Formula & Space group & System & Theory & Result & expt. \\
\hline
SCOC & I4/mmm & - & rev-vdW-DF2 & formation energy from the elements -2.30 eV atom⁻¹ & - \\
Y3Ag4Si4 & Immm & - & r2SCAN, from the optical spectrum & ħω_p (Drude) 2.95 eV & - \\
high-temperature cubic barium sulphate & - & - & HSE06 hybrid DFT & calculated E_g 6.11 eV & - \\
ZrTaC2 & P4/mmm & - & DFT (PBE) & DOS near E_F (about ±0.4 eV) 0.263 states/eV per atom & - \\
alpha-germanium(II) telluride & R3m & - & CHGNet 0.3.0 (machine-learned potential) & lowest ω_opt(Γ) (< 0 if imaginary) 43.69 1/cm & - \\
TiTa6W & P4/mmm & - & r2SCAN+rVV10 & formation energy from the elements 0.00 eV atom⁻¹ & - \\
sodium orthotantalate & C2/m & - & r2SCAN meta-GGA & clamped-ion dielectric permittivity ε(∞) 3.07; lowest optical phonon frequency at Γ 54 1/cm; frequency of the highest optical mode at the Γ point (LO–TO splitting included) 779 1/cm & - \\
SiH2 & C2/m & - & r2SCAN+rVV10 & mass density 1.28 g/cm^3; E_hull (compound itself excluded from the hull) 34 meV per atom; crystal binding energy relative to isolated atoms 3.13 eV atom⁻¹ & - \\
BiScAl2O6 & I-42m & at 4 GPa & DFT (PBEsol) & calculated minimum direct band gap 2.650 eV & - \\
CuZn2GaS4 & I-4 & temperature: 300, bands: hse06, carriers: holes, doping: 19 & r2SCAN's bands fitted to HSE06's (with spin-orbit coupling) & E_g used (HSE06+SOC) 2.46 eV & - \\
skippenite (Bi2Se2Te) & R-3m & 2D sheet, layer count 2 & PBEsol+D3 & surface electron affinity (EA) 4.90 eV & - \\
strontium sulphate & I4_1/amd & - & DFT (PBE) & formation energy from the elements -2.18 eV atom⁻¹ & SrSO4 (Pnma): formation enthalpy -1453.1 kJ/mol, or -2.5101 eV/atom (298 K) \\